- Zn<sub>2</sub>SSe (P3m1, #156): MACE-MPA-0 (machine-learned potential) unit cell volume 88.03 Å³, number of formula units Z 1
- LaPd<sub>2</sub>Sn<sub>2</sub> (C2/m, #12): HSEsol cell volume (10 atoms) 223.5 Å³
- Ni<sub>6</sub>SbTe<sub>2</sub> (I4mm, #107): PET-OMat-S (machine-learned potential) conventional cell volume 277.2 Å³, number of atoms in the cell 18
- Ti3B2 (P4/mbm): MS1 unit cell volume (Z = 2) 118.0 Å³, volume per atom 11.80 Å³
- Li<sub>2</sub>CsCl<sub>3</sub> (Immm, #71): HSE06 hybrid DFT unit cell volume 296.2 Å³, number of formula units Z 2, volume per atom 24.69 Å³
- ZnIBr (Pmmn): rev-vdW-DF2 volume of the unit cell (6 atoms) 193.7 Å³
- palladium(II) iodate (Pd(IO<sub>3</sub>)<sub>2</sub>) (Pbca, #61): DFT (PBEsol) unit cell volume (36 atoms) 518.8 Å³
- CoGa<sub>2</sub> (Fm-3m, #225): DFT (PBEsol) volume of the conventional unit cell 174.4 Å³, number of formula units Z 4, volume per atom 14.53 Å³
- Rb2TiCl4Br2 (I4/mmm): r2SCAN+D3(BJ) unit-cell volume (18 atoms) 511.9 Å³
- K<sub>2</sub>MoCl<sub>4</sub> (P4/mmm, #123): r2SCAN meta-GGA volume of the conventional unit cell 409.5 Å³, number of atoms in the cell 14
- CrZrWN<sub>3</sub> (P3m1, #156): TM conventional cell volume (6 atoms) 61.09 Å³
- Ta<sub>2</sub>Be (I4/mcm, #140): r2SCAN meta-GGA cell volume V (Z = 4) 177.0 Å³
- 4H-elemental silicon: MACE-MPA-0 (machine-learned potential) unit cell volume (8 atoms) 164.0 Å³
- Nb<sub>2</sub>IrS<sub>6</sub> (C2/m, #12): r2SCAN+D3(BJ) unit-cell volume 348.3 Å³, number of atoms in the cell 18
- BaHoNi2O6 (P4/mmm): r2SCAN meta-GGA unit cell volume (Z = 1) 109.4 Å³
- LaTaO2F4 (P63/m): r2SCAN+rVV10 unit cell volume 685.4 Å³, number of formula units Z 6
- HgZnS<sub>2</sub> (Pmn2<sub>1</sub>, #31): DFT (PBEsol) cell volume V (8 atoms) 176.0 Å³, volume per atom 22.00 Å³
- Os2NbGa (Fm-3m): r2SCAN meta-GGA cell volume (16 atoms) 238.9 Å³, volume per atom 14.93 Å³
- Mo2P3 (P-6m2): optPBE-vdW cell volume (5 atoms) 79.77 Å³
- SmLu<sub>2</sub>Pd<sub>2</sub> (R-3, #148): r2SCAN meta-GGA conventional cell volume (hexagonal axes) 1058 Å³, number of formula units Z 9, volume per atom 23.51 Å³
- zinc-blende ZnSe (F-43m): AM05 volume of the unit cell 180.6 Å³, number of atoms in the cell 8
- In<sub>3</sub>PAs<sub>2</sub> (C2, #5): SevenNet-l3i5+D3(BJ) (machine-learned potential) unit-cell volume 662.0 Å³, number of formula units Z 4
- PtGeS (Pca2<sub>1</sub>, #29): DFT (PBEsol) cell volume 201.5 Å³, number of atoms in the cell 12
- KLi2SbSe4 (I-42m): DFT (PBEsol) unit cell volume 425.1 Å³, number of formula units Z 2
- Zr3SiSe3 (I4132): r2SCAN meta-GGA unit cell volume (Z = 8) 1256 Å³, volume per atom 22.42 Å³
- Heusler FeCo<sub>2</sub>In (Fm-3m, #225): DFT (PBEsol) unit cell volume (Z = 4) 204.3 Å³
- Sc<sub>2</sub>(SO<sub>4</sub>)<sub>2</sub>(SeO<sub>4</sub>) (Pc, #7): r2SCAN+rVV10 unit-cell volume (Z = 4) 936.4 Å³, volume per atom 13.77 Å³
- FeMnB (Fmmm): DFT (PBE) unit cell volume 215.6 Å³, number of atoms in the cell 24
- BaAlGeH (Cc, #9): HSE06 hybrid DFT unit cell volume 329.0 Å³, number of formula units Z 4
- La7LuAg8O16 (P-1): r2SCANh conventional cell volume (Z = 1) 603.8 Å³, volume per atom 18.87 Å³
- MnPd<sub>10</sub> (C2/m, #12): r2SCAN meta-GGA unit cell volume (22 atoms) 328.5 Å³
- Lu<sub>2</sub>CCl<sub>2</sub> (C2/m, #12): PBEsol+D3 unit-cell volume 190.1 Å³, number of formula units Z 2